r²SCAN+U run on Ba2YbWO6 [P-1] finished: local magnetic moment on Yb = 0.58 Bohr magnetons, local magnetic moment on W = -0.29 Bohr magnetons
r2SCAN meta-GGA run on HfZrMo [I4mm, no. 107] finished: local magnetic moment on Hf = 0.18 Bohr magnetons, local magnetic moment on Zr = 0.21 Bohr magnetons, local magnetic moment on Mo = -0.07 Bohr magnetons
r2SCAN meta-GGA run on Fe₄CoSiB₂ [I4/mcm, no. 140] finished: local magnetic moment on Fe = 2.27 Bohr magnetons, local magnetic moment on Co = 1.50 Bohr magnetons, local magnetic moment on Si = -0.10 Bohr magnetons, local magnetic moment on B = -0.10 Bohr magnetons
r²SCAN+U run on Cu6RhF12 [R-3] finished: local magnetic moment on Cu = 0.42 Bohr magnetons